Computed values

1. STeZr (space group R3m): r2SCAN+rVV10 volume-normalized absorption cross section of a small nanosphere in water (400–700 nm) 17 μm²/μm³, volume-normalized absorption cross section of a small nanosphere in water (700–1350 nm) 2.1 μm²/μm³
2. N₄Ti₆Zn (space group Cmcm): r2SCAN meta-GGA worst-axis ρ0λ 29.7 ×10⁻¹⁶ Ω m²